| compound | symmetry | method | result |
|---|---|---|---|
| HfAu₂Zn | P4/mmm, #123 | r2SCAN meta-GGA | worst-axis resistivity scaling figure of merit ρ_0 × λ 15.0 ×10⁻¹⁶ Ω m²; spin polarization P of the electric current 3 % |
| ScAuIn2 | I4/mmm | r2SCAN meta-GGA | worst-axis resistivity scaling figure of merit ρ_0 × λ 30.4 ×10⁻¹⁶ Ω m² |
| LaRhIn₅ | P4/mmm, #123 | r2SCAN meta-GGA | worst-axis resistivity scaling figure of merit ρ_0 × λ 25.3 ×10⁻¹⁶ Ω m² |
| LaC | C2/m, #12 | r2SCAN meta-GGA | worst-axis resistivity scaling figure of merit ρ_0 × λ 31.7 ×10⁻¹⁶ Ω m² |
| HfCo₆P₄ | P6̄m2, #187 | r2SCAN meta-GGA | worst-axis resistivity scaling figure of merit ρ_0 × λ 38.1 ×10⁻¹⁶ Ω m²; spin polarization P of the electric current 93 % |
| CuZn₂ | Cmcm, #63 | r2SCAN meta-GGA | worst-axis resistivity scaling figure of merit ρ_0 × λ 8.62 ×10⁻¹⁶ Ω m² |
| MgVRu₂ | P4/mmm, #123 | r2SCAN meta-GGA | worst-axis resistivity scaling figure of merit ρ_0 × λ 16.5 ×10⁻¹⁶ Ω m² |
| ScZrSnC | P3̄m1, #164 | r2SCAN meta-GGA | worst-axis resistivity scaling figure of merit ρ_0 × λ 58.3 ×10⁻¹⁶ Ω m² |